| Crystal | Space group | Theory | Lowest optical phonon at the zone centre (negative if imaginary) [cm⁻¹] |
|---|---|---|---|
| ScIn2N3 | Imm2 | PET-OMAD-S (machine-learned potential) | 102.1 |